DFT results

Crystal & Symmetry & Functional & Root mean square Fermi speed [×10⁶ m/s] & Coupling weighted logarithmic mean phonon energy [meV] & Coupling weighted root mean square phonon energy [meV] & Lambda times mean square phonon energy [meV²] & Phonon energy below which half of lambda lies [meV] & Highest phonon energy [meV] \\
\hline
YNiGa$_4$ & Cmcm & DFT (r2SCAN) & 0.69 & 14 & 16 & 120 & 13 & 35 \\